Calculated properties

PET-OMat-S (machine-learned potential) predicts that Co₃Mn [P4/mmm, #123] has a volume of the unit cell of 45.67 Å³ and a number of atoms in the cell of 4.
r2SCAN predicts that AlGa₂Re [P4₂/mnm, #136] has a volume of the unit cell (16 atoms) of 294.1 Å³.
rVV10 gives NbS₂Se₂W [Amm2, #38] a volume of the unit cell (Z = 2) of 248.1 Å³.
r2SCAN gives Hf₂In₂N₃Sc₂ [P3̄m1, #164] a volume of the unit cell (9 atoms) of 136.6 Å³ and a volume per atom of 15.18 Å³.
r²SCAN+rVV10 predicts that ZrSnSe4 [C2/m] has a volume of the unit cell of 314.5 Å³ and a number of formula units Z of 2.
PBEsol gives Ga₄HgInS₈ [P4̄2m, #111] a volume of the unit cell (Z = 1) of 318.3 Å³ and a volume per atom of 22.73 Å³.
r2SCAN gives Fe₅Hf₂Zr [R3̄m, #166] a volume of the unit cell (hexagonal axes, 72 atoms) of 1089 Å³.
HSE06 gives MgPb₂S₃ [P3̄m1, #164] a volume of the unit cell (6 atoms) of 141.0 Å³.
PBEsol gives K₃NaO₆Se₂ [P3̄, #147] a volume of the unit cell of 205.5 Å³ and a number of formula units Z of 1.
r2SCAN gives GeO₈ScSiTa [I4̄m2, #119] a volume of the unit cell (24 atoms) of 260.2 Å³ and a volume per atom of 10.84 Å³.
r²SCAN0 gives monoclinic CsLiO₄S a volume of the unit cell (Z = 4) of 448.0 Å³.
PBE+U predicts that CsF₆FeIn [Imma, #74] has a volume of the unit cell of 668.2 Å³ and a number of formula units Z of 4.